## MoF$_{4}$ [P1]
HSE06 hybrid DFT results
ε$_{∞}$: 2.79
refractive index: 1.67
double refraction: 0.219
sub-gap reflectivity R: 0.063
electronic polarizability α$_{e}$: 5.49 Å³ per formula unit

## RbPuF$_{5}$ [P-1]
r2SCAN+U results
number of electrons in occupied 2p states per F atom: 5.5
DOS-weighted average of E − E$_{VBM}$ over occupied F 2p states: -2.73 eV